Simulation summary

[HSE06] LaBiO4 (space group C2/c), +1% uniaxial strain along [010]: longest Bi–X distance (X = first-shell neighbor) = 2.362 Å, average lateral strain = -0.255 %